DFT results

compound  symmetry  method  result  experiment
LiMn4O8  P2_12_12_1, #19  r2SCAN+U shifted to the HSE06 gap  refractive index for 589 nm light polarised parallel to the a-axis 2.51; real part of the refractive index for E ∥ b at 589 nm 2.50; RI at 589 nm (along c) 2.41  -
C2H4CdN8O2  P-1, #2  r2SCAN+rVV10 shifted to the HSE06 gap  refractive index at 589 nm for light polarized almost perpendicular to the bc plane 1.55; refractive index along c* at a wavelength of 589 nm 1.88; real part of the refractive index for E ∥ b at 589 nm 1.96  -
YAgS2  Pnma  r2SCAN shifted to the HSE06 gap  refractive index for 589 nm light polarised parallel to the a-axis 2.57; real part of the refractive index for E ∥ b at 589 nm 2.58; RI at 589 nm (along c) 2.67  -
phosphorus(V) oxide  P4_12_12, #92  r2SCAN shifted to the HSE06 gap  ordinary refractive index at 589 nm 1.69; RI at 589 nm (along c) 1.68  P2O5 (hexagonal, R3c): refractive index 1.471 (at 589 nm, along c, metastable phase); P2O5 (phase not stated): refractive index 1.599 (at 589 nm, in the basal plane, uniaxial form)
KTlF4  P3_1, #144  r2SCAN shifted to the HSE06 gap  ordinary refractive index at 589 nm 1.60; RI at 589 nm (along c) 1.57  -
C11H9CuIN3O  P-1  r2SCAN+rVV10 shifted to the HSE06 gap  refractive index for 589 nm light polarised at an angle of 35° to the b-axis 1.75; index of refraction at 19° to the a-axis for a wavelength of 589 nm 1.97; refractive index n for 589 nm light polarised at 48° to the c axis 2.03  -
CaMnF4  P4/nbm, #125  r2SCAN+U shifted to the HSE06 gap  ordinary refractive index at 589 nm 1.50; RI at 589 nm (along c) 1.51  -
Cs4AsBr  C2/c, #15  r2SCAN+rVV10 shifted to the HSE06 gap  index of refraction at 21° to the a-axis for a wavelength of 589 nm 1.27; refractive index n for 589 nm light polarised at 53° to the c axis 2.09; real part of the refractive index for E ∥ b at 589 nm 2.31  -
C20H25NO4  P1  r2SCAN+rVV10 shifted to the HSE06 gap  refractive index n for 589 nm light polarised at 48° to the c axis 1.54; index of refraction at 29° to the a-axis for a wavelength of 589 nm 1.73; refractive index n for 589 nm light polarised at 42° to the c axis 1.86  -
CsLa2CuSe4  Cmcm, #63  r2SCAN+rVV10 shifted to the HSE06 gap  refractive index for 589 nm light polarised parallel to the a-axis 2.67; real part of the refractive index for E ∥ b at 589 nm 2.56; RI at 589 nm (along c) 2.76  -
Rb2NpBr4Cl2  C2/m, #12  r2SCAN+rVV10 shifted to the HSE06 gap  refractive index n for 589 nm light polarised at 38° to the c axis 1.80; index of refraction at 32° to the a-axis for a wavelength of 589 nm 1.83; real part of the refractive index for E ∥ b at 589 nm 1.86  -
AgFe2Mo3O12  P-1, #2  r2SCAN+U shifted to the HSE06 gap  refractive index n for 589 nm light polarised at 19° to the c axis 2.11; refractive index for 589 nm light polarised at an angle of 24° to the b-axis 2.24; index of refraction at 36° to the a-axis for a wavelength of 589 nm 2.28  -